First-principles data

Sr-Mg-In compound SrMgIn2 (Cmcm) | r²SCAN | states at the Fermi level: 0.40 per eV per atom
ZnSiAsP (I212121) | HSE | theoretical least direct gap: 1.84 eV
thallium silver protactinium selenide (Tl3Ag2PaSe6) (C2/m) | r2SCAN+rVV10 | wavelength (dip in reflectance): 490 nm | reflectance (dip in reflectance): 28 %
Au3Cu deposited on In2AsP(001) | r2SCAN with HSE06 band edges (remark: this method failed its lab check) | electron barrier: 0.07 eV | hole barrier: 0.68 eV
Sc2CF2 (P-3m1), at a temperature of 300 K | r2SCAN+rVV10 | lattice thermal conductivity within one 100 nm grain (a): 10 W/(m K) | lattice thermal conductivity within one 100 nm grain (b): 10 W/(m K) | lattice thermal conductivity within one 100 nm grain (c): 4.1 W/(m K)
Zn2Sn2SbAs3 (C2) | r2SCAN + spin-orbit coupling (remark: The undoped crystal's own electrons and holes change the coefficient by 10 μV/K or more up to 10¹⁸ per cm³ at 300 K, up to 10¹⁹ at 600 K and up to 10¹⁹ at 900 K, and the second set's often at heavier doping and lower temperature too. Those values, of which some even have their sign reversed, hang on the gap, and on giving electrons and holes the same relaxation time. r2SCAN usually makes a gap too narrow. HSE06 gives these bands a gap of 0.46 eV) | undoped conductivity over relaxation time (third, 300 K): 0.072 ×10¹⁸ per Ω m s | undoped conductivity over relaxation time (third, 600 K): 0.40 ×10¹⁸ per Ω m s | undoped conductivity over relaxation time (third, 900 K): 0.99 ×10¹⁸ per Ω m s
Li-Ca-Ni compound LiCa3Ni (Pnma) | r²SCAN | net magnetic moment: 0.00 μB per atom
KB4CN3 (Cmcm) | HSE | theoretical least direct gap: 2.60 eV
Ag(001) deposited on Ti-terminated Ti2AlC(0001) | r2SCAN+rVV10 | work of separation: 3.10 J/m² | work of adhesion (at most twice the metal's surface energy): 2.59 J/m² | contact angle: 0 degrees | spacing: 2.30 Å
La-Mg-Zn compound La8MgZn2 (C2/m) | r²SCAN | states at the Fermi level: 0.97 per eV per atom
strontium nickel indium oxide (Sr3NiInO6) (C2/c), (010)-oriented surface, terminated by 2 Sr, with 2 O beneath, from the bulk band edges | r2SCAN+U | surface ionization energy: 3.15 eV
indium aluminum phosphide (InAlP2) (I-42d), In-site vanadium | r2SCAN with HSE06 band edges | unpaired electrons (charge +1): 1 | unpaired electrons (charge 0): 2 | unpaired electrons (charge -1): 3
Co-Ni-Fe compound Co2NiFe3 (C2/m) | PBEsol+SOC | density of states within about 0.4 eV of the Fermi level: 0.979 states/eV per atom | largest spin moment on one atom: 2.643 μB | largest orbital moment on one atom, in size: 0.064 μB
LaSi2 on InP(110) | r²SCAN | interface energy: -0.52 J/m²
Co4ZnGa11 (P2/m) | r²SCAN | elastic constant (C44): 82.2 GPa | elastic constant (C55): 62.2 GPa | elastic constant (C66): 79.5 GPa | elastic constant (C15): 2.3 GPa | elastic constant (C25): -2.4 GPa | elastic constant (C35): 8.3 GPa
Sr8Se5S2 (I4/mmm) | r2SCANh | theoretical least direct gap: 1.35 eV | theoretical band gap with spin-orbit coupling: 0.86 eV | density: 4.04 g/cm³ | energy above competing phases: 38 meV/atom